| formula | space group | theory | result |
|---|---|---|---|
| orthorhombic LaNiHg2 | Cmcm, #63 | a learned potential, harmonic, on a structure that the potential relaxed and DFT didn't | ratio of the lowest phonon gap's upper edge to its lower (1 if there is no gap) by a learned potential 1; zero-point energy by a learned potential 18.7 meV per atom; vibrational entropy at 298 K by a learned potential 181.2 J/(mol K) |
| Pb2MgS2Se | P-3m1 | DFT-PBEsol | lowest optical phonon at the zone centre (negative if imaginary) 50.30 cm⁻¹; mean linear thermal expansion coefficient at 300 K 18.17 10⁻⁶/K; thermal expansion coefficient across the c axis at 300 K 15.59 10⁻⁶/K; thermal expansion coefficient along the c axis at 300 K 23.33 10⁻⁶/K; mean Grüneisen parameter at 300 K 2.032; heat capacity at constant pressure at 300 K 148.86 J/(mol K) |